Crystal; Symmetry; Theory; Result
Ba2AgO4; I4/mmm; MACE-MPA-0 (machine-learned potential); "unit-cell volume (Z = 2) 237.6 Å³; volume per atom 16.97 Å³"
TiSnSe4; P21/m; PBE+D3(BJ); "volume of the conventional unit cell (12 atoms) 281.7 Å³; volume per atom 23.47 Å³"
Ba3Zr2PbO9; P-3m1; r2SCAN meta-GGA; unit cell volume (15 atoms) 227.3 Å³
SiGe; I-4m2; MACE-MPA-0 (machine-learned potential); "volume of the conventional unit cell 69.01 Å³; number of formula units Z 2; volume per atom 17.25 Å³"
CeCoSi2; Cmcm; DFT (PBE); "cell volume V 268.8 Å³; number of atoms in the cell 16"
Cu5Sn; F-43m; WC; unit cell volume (Z = 4) 321.9 Å³
CdAg5Zn2; I4/mmm; r2SCAN meta-GGA; conventional cell volume (Z = 2) 270.7 Å³
LiF; Fm-3m; DFT (PBEsol); "conventional cell volume 64.14 Å³; number of formula units Z 4"
Sr2HfGeO6; Fm-3m; r2SCAN meta-GGA; "unit-cell volume 492.7 Å³; number of atoms in the cell 40"
Cd2Zn3S4Te; R3m; DFT (PBE); "unit cell volume (hexagonal axes) 725.7 Å³; number of atoms in the cell 30; volume per atom 24.19 Å³"
NaCuClI; P4/mmm; DFT (PBE); "unit cell volume (Z = 1) 100.2 Å³; volume per atom 25.06 Å³"
Li3Co2RuO6; C2/m; r2SCAN meta-GGA; "unit cell volume 203.8 Å³; number of atoms in the cell 24"
Rb2PdF3Cl; Amm2; DFT (PBEsol); "unit cell volume 310.9 Å³; number of atoms in the cell 14"
C8H10Cl2O2Ru; P-1; r2SCAN+rVV10; "unit cell volume (Z = 2) 457.2 Å³; volume per atom 9.940 Å³"
dimagnesium tricarbide (Mg2C3); Pnnm; r2SCANh; "cell volume V 124.8 Å³; number of formula units Z 2"
RbSn2Br5; I4/mcm; HSEsol; "unit cell volume 1022 Å³; number of formula units Z 4"
diiridium trisulfide (Ir2S3); Pbcn; revTPSS; "cell volume V 313.4 Å³; number of atoms in the cell 20"
GaBr3Cl6; R32; rev-vdW-DF2; conventional cell volume (hexagonal axes, Z = 3) 953.4 Å³
CrZrHfN3; I4mm; MACE-MPA-0 (machine-learned potential); conventional cell volume (Z = 2) 133.4 Å³
TaNi2In; Fm-3m; DFT (PBEsol); "conventional cell volume (16 atoms) 226.9 Å³; volume per atom 14.18 Å³"
MgMn2AsO4; C2/c; r2SCAN+U; volume of the conventional unit cell (Z = 4) 371.2 Å³
NaZnP; P-6m2; r2SCAN meta-GGA; "cell volume V 61.48 Å³; number of atoms in the cell 3; volume per atom 20.49 Å³"
potassium pyrosulphate (K2S2O7); P1; DFT (PBEsol); volume of the conventional unit cell (11 atoms) 183.0 Å³
Zn5S4Se; R3m; r2SCAN meta-GGA; "unit-cell volume (hexagonal axes) 605.4 Å³; number of atoms in the cell 30"